## Ba1 H2 O4 Sn2 in P21/m, #11, p-type carriers
HSE06 + SOC results
peak thermoelectric power factor per relaxation time at room temperature: 7.2 ×10¹⁰ W/(m K² s)
peak thermoelectric power factor per relaxation time at 600 K: 15 ×10¹⁰ W/(m K² s)
peak thermoelectric power factor per relaxation time at 900 K: 21 ×10¹⁰ W/(m K² s)

## sodium terbium selenide (NaTbSe2) in R-3m, #166, p-type carriers
HSE06 hybrid DFT results
peak thermoelectric power factor per relaxation time at room temperature: 15 ×10¹⁰ W/(m K² s)
peak thermoelectric power factor per relaxation time at 600 K: 40 ×10¹⁰ W/(m K² s)
peak thermoelectric power factor per relaxation time at 900 K: 62 ×10¹⁰ W/(m K² s)

## BaY2PdO5 in P4/mbm, holes
r2SCAN + SOC results
peak thermoelectric power factor per relaxation time at room temperature: 29 ×10¹⁰ W/(m K² s)
peak thermoelectric power factor per relaxation time at 600 K: 41 ×10¹⁰ W/(m K² s)
peak thermoelectric power factor per relaxation time at 900 K: 43 ×10¹⁰ W/(m K² s)

## SrSnSeS in Pmm2, electrons
HSE06 + SOC results
peak thermoelectric power factor per relaxation time at room temperature: 2.3 ×10¹⁰ W/(m K² s)
peak thermoelectric power factor per relaxation time at 600 K: 9.7 ×10¹⁰ W/(m K² s)
peak thermoelectric power factor per relaxation time at 900 K: 25 ×10¹⁰ W/(m K² s)

## strontium bismuth tantalum oxide (SrBi2Ta2O9) in Aea2, #41, p-type carriers
r2SCAN + SOC results
peak thermoelectric power factor per relaxation time at room temperature: 20 ×10¹⁰ W/(m K² s)
peak thermoelectric power factor per relaxation time at 600 K: 30 ×10¹⁰ W/(m K² s)
peak thermoelectric power factor per relaxation time at 900 K: 35 ×10¹⁰ W/(m K² s)

## sodium zinc oxide (Na2Zn2O3) in P21/c, #14, p-type carriers
HSE06 + SOC results
peak thermoelectric power factor per relaxation time at room temperature: 9.4 ×10¹⁰ W/(m K² s)
peak thermoelectric power factor per relaxation time at 600 K: 25 ×10¹⁰ W/(m K² s)
peak thermoelectric power factor per relaxation time at 900 K: 36 ×10¹⁰ W/(m K² s)

## lanthanum gallium tin oxide (La3Ga5SnO14) in P321, #150, negative charge carriers (e⁻)
HSE06 + SOC results
peak thermoelectric power factor per relaxation time at room temperature: 2.6 ×10¹⁰ W/(m K² s)
peak thermoelectric power factor per relaxation time at 600 K: 7.2 ×10¹⁰ W/(m K² s)
peak thermoelectric power factor per relaxation time at 900 K: 13 ×10¹⁰ W/(m K² s)

## LaAlH6 in R-3m, holes
r2SCAN + SOC results
peak thermoelectric power factor per relaxation time at room temperature: 17 ×10¹⁰ W/(m K² s)
peak thermoelectric power factor per relaxation time at 600 K: 47 ×10¹⁰ W/(m K² s)
peak thermoelectric power factor per relaxation time at 900 K: 85 ×10¹⁰ W/(m K² s)

## calcium zinc oxide (Ca2ZnO3) in Immm, #71, p-type carriers
r2SCAN + SOC results
peak thermoelectric power factor per relaxation time at room temperature: 58 ×10¹⁰ W/(m K² s)
peak thermoelectric power factor per relaxation time at 600 K: 80 ×10¹⁰ W/(m K² s)
peak thermoelectric power factor per relaxation time at 900 K: 83 ×10¹⁰ W/(m K² s)

## Ag1 F6 P1 in Fm-3m, #225, negative charge carriers (e⁻)
r2SCAN + SOC results
peak thermoelectric power factor per relaxation time at room temperature: 3.4 ×10¹⁰ W/(m K² s)
peak thermoelectric power factor per relaxation time at 600 K: 9.4 ×10¹⁰ W/(m K² s)
peak thermoelectric power factor per relaxation time at 900 K: 17 ×10¹⁰ W/(m K² s)

## Sn3O4 in P42/mbc, electrons
HSE06 + SOC results
peak thermoelectric power factor per relaxation time at room temperature: 8.5 ×10¹⁰ W/(m K² s)
peak thermoelectric power factor per relaxation time at 600 K: 19 ×10¹⁰ W/(m K² s)
peak thermoelectric power factor per relaxation time at 900 K: 29 ×10¹⁰ W/(m K² s)

## Ba3 Ca2 O12 Sr1 W2 in P1, #1, negative charge carriers (e⁻)
HSE06 + SOC results
peak thermoelectric power factor per relaxation time at room temperature: 17 ×10¹⁰ W/(m K² s)
peak thermoelectric power factor per relaxation time at 600 K: 34 ×10¹⁰ W/(m K² s)
peak thermoelectric power factor per relaxation time at 900 K: 41 ×10¹⁰ W/(m K² s)

## Na-Au-Bi compound Na2AuBi in Cmcm, #63, p-type carriers
HSE06 + SOC results
peak thermoelectric power factor per relaxation time at room temperature: 23 ×10¹⁰ W/(m K² s)
peak thermoelectric power factor per relaxation time at 600 K: 53 ×10¹⁰ W/(m K² s)
peak thermoelectric power factor per relaxation time at 900 K: 79 ×10¹⁰ W/(m K² s)

## layered LiCoO2, negative charge carriers (e⁻)
HSE06 + SOC results
peak thermoelectric power factor per relaxation time at room temperature: 34 ×10¹⁰ W/(m K² s)
peak thermoelectric power factor per relaxation time at 600 K: 71 ×10¹⁰ W/(m K² s)
peak thermoelectric power factor per relaxation time at 900 K: 89 ×10¹⁰ W/(m K² s)

## barium zirconium titanium sulfide (Ba2ZrTiS6) in R-3m, #166, p-type carriers
r2SCAN + SOC results
remark: The undoped crystal's own electrons and holes change the coefficient by 10 μV/K or more up to 10¹⁸ per cm³ at 300 K, up to 10¹⁹ at 600 K and up to 10²⁰ at 900 K, and the second set's often at heavier doping and lower temperature too. Those values, of which some even have their sign reversed, hang on the gap, and on giving electrons and holes the same relaxation time. r2SCAN usually makes a gap too narrow. HSE06 gives these bands a gap of 0.64 eV
highest power factor normalised by the relaxation time at room temperature with a Seebeck coefficient of magnitude no less than 100 microvolts per K: 4.7 ×10¹⁰ W/(m K² s)

## H3 N1 Na1 O3 P1 in P63, #173, p-type carriers
r2SCAN + SOC results
remark: The holes are so heavy that they may hop rather than move in bands, which the calculation assumes
peak thermoelectric power factor per relaxation time at room temperature: 6.1 ×10¹⁰ W/(m K² s)
peak thermoelectric power factor per relaxation time at 600 K: 5.0 ×10¹⁰ W/(m K² s)
peak thermoelectric power factor per relaxation time at 900 K: 3.7 ×10¹⁰ W/(m K² s)

## N1 Nb1 O2 Sr1 in Ima2, #46, negative charge carriers (e⁻)
r2SCAN + SOC results
highest power factor normalised by the relaxation time at room temperature with a Seebeck coefficient of magnitude no less than 100 microvolts per K: 3.3 ×10¹⁰ W/(m K² s)

## ZrSe2S in P21/m, electrons
HSE06 + SOC results
peak thermoelectric power factor per relaxation time at room temperature: 19 ×10¹⁰ W/(m K² s)
peak thermoelectric power factor per relaxation time at 600 K: 66 ×10¹⁰ W/(m K² s)
peak thermoelectric power factor per relaxation time at 900 K: 120 ×10¹⁰ W/(m K² s)

## Cs1 F4 I1 O1 in Pnma, #62, p-type carriers
r2SCAN + SOC results
remark: The holes are so heavy that they may hop rather than move in bands, which the calculation assumes
peak thermoelectric power factor per relaxation time at room temperature: 4.9 ×10¹⁰ W/(m K² s)
peak thermoelectric power factor per relaxation time at 600 K: 4.7 ×10¹⁰ W/(m K² s)
peak thermoelectric power factor per relaxation time at 900 K: 4.2 ×10¹⁰ W/(m K² s)

## barium lutetium bismuth oxide (Ba2LuBiO6) in R-3, #148, p-type carriers
r2SCAN + SOC results
peak thermoelectric power factor per relaxation time at room temperature: 40 ×10¹⁰ W/(m K² s)
peak thermoelectric power factor per relaxation time at 600 K: 59 ×10¹⁰ W/(m K² s)
peak thermoelectric power factor per relaxation time at 900 K: 59 ×10¹⁰ W/(m K² s)

## TiIrZnAl in F-43m, holes
r2SCAN + SOC results
remark: The undoped crystal's own electrons and holes change the coefficient by 10 μV/K or more up to 10¹⁹ per cm³ at 600 K and up to 10²⁰ at 900 K, and the second set's often at heavier doping and lower temperature too. Those values hang on the gap, and on giving electrons and holes the same relaxation time. HSE06 gives these bands a gap of 0.71 eV
peak thermoelectric power factor per relaxation time at room temperature: 24 ×10¹⁰ W/(m K² s)
peak thermoelectric power factor per relaxation time at 600 K: 83 ×10¹⁰ W/(m K² s)
peak thermoelectric power factor per relaxation time at 900 K: 130 ×10¹⁰ W/(m K² s)

## titanium sulfide (TiS3) in Cmcm, #63, negative charge carriers (e⁻)
HSE06 + SOC results
peak thermoelectric power factor per relaxation time at room temperature: 6.0 ×10¹⁰ W/(m K² s)
peak thermoelectric power factor per relaxation time at 600 K: 16 ×10¹⁰ W/(m K² s)
peak thermoelectric power factor per relaxation time at 900 K: 28 ×10¹⁰ W/(m K² s)

## Ba5 O1 Se4 in I4, #79, p-type carriers
HSE06 + SOC results
peak thermoelectric power factor per relaxation time at room temperature: 13 ×10¹⁰ W/(m K² s)
peak thermoelectric power factor per relaxation time at 600 K: 30 ×10¹⁰ W/(m K² s)
peak thermoelectric power factor per relaxation time at 900 K: 42 ×10¹⁰ W/(m K² s)

## calcium titanium nitride (CaTiN2) in Pmmn, #59, p-type carriers
HSE06 + SOC results
peak thermoelectric power factor per relaxation time at room temperature: 8.4 ×10¹⁰ W/(m K² s)
peak thermoelectric power factor per relaxation time at 600 K: 29 ×10¹⁰ W/(m K² s)
peak thermoelectric power factor per relaxation time at 900 K: 61 ×10¹⁰ W/(m K² s)

## silver zinc fluoride (AgZnF3) in R-3c, #167, negative charge carriers (e⁻)
HSE06 + SOC results
peak thermoelectric power factor per relaxation time at room temperature: 2.8 ×10¹⁰ W/(m K² s)
peak thermoelectric power factor per relaxation time at 600 K: 7.8 ×10¹⁰ W/(m K² s)
peak thermoelectric power factor per relaxation time at 900 K: 14 ×10¹⁰ W/(m K² s)

## barium titanium oxide (BaTiO3) in C2221, #20, negative charge carriers (e⁻)
r2SCAN + SOC results
peak thermoelectric power factor per relaxation time at 600 K: 14 ×10¹⁰ W/(m K² s)
peak thermoelectric power factor per relaxation time at 900 K: 27 ×10¹⁰ W/(m K² s)

## Ba3 Cu2 O5 S2 Sc2 in I4/mmm, #139, p-type carriers
r2SCAN + SOC results
peak thermoelectric power factor per relaxation time at room temperature: 9.1 ×10¹⁰ W/(m K² s)
peak thermoelectric power factor per relaxation time at 600 K: 17 ×10¹⁰ W/(m K² s)
peak thermoelectric power factor per relaxation time at 900 K: 23 ×10¹⁰ W/(m K² s)

## Ge1 Sn3 Te4 in R3m, #160, negative charge carriers (e⁻)
HSE06 + SOC results
peak thermoelectric power factor per relaxation time at room temperature: 11 ×10¹⁰ W/(m K² s)
peak thermoelectric power factor per relaxation time at 600 K: 45 ×10¹⁰ W/(m K² s)
peak thermoelectric power factor per relaxation time at 900 K: 95 ×10¹⁰ W/(m K² s)

## Sr7Zr(BO3)6 in R-3, holes
HSE06 + SOC results
remark: The holes are so heavy that they may hop rather than move in bands, which the calculation assumes
peak thermoelectric power factor per relaxation time at room temperature: 7.3 ×10¹⁰ W/(m K² s)
peak thermoelectric power factor per relaxation time at 600 K: 7.8 ×10¹⁰ W/(m K² s)
peak thermoelectric power factor per relaxation time at 900 K: 7.8 ×10¹⁰ W/(m K² s)

## Ag2CdGeTeSe3 in Cm, electrons
HSE06 + SOC results
highest power factor normalised by the relaxation time at 600 K with a Seebeck coefficient of magnitude no less than 100 microvolts per K: 3.3 ×10¹⁰ W/(m K² s)
highest power factor normalised by the relaxation time at 900 K with a Seebeck coefficient of magnitude no less than 100 microvolts per K: 6.8 ×10¹⁰ W/(m K² s)

## zirconium tin oxide (Zr3SnO8) in I-42m, #121, negative charge carriers (e⁻)
HSE06 + SOC results
highest power factor normalised by the relaxation time at room temperature with a Seebeck coefficient of magnitude no less than 100 microvolts per K: 13 ×10¹⁰ W/(m K² s)

## Bi2 S1 Se2 in Immm, #71, p-type carriers
HSE06 + SOC results
highest power factor normalised by the relaxation time at room temperature with a Seebeck coefficient of magnitude no less than 100 microvolts per K: 21 ×10¹⁰ W/(m K² s)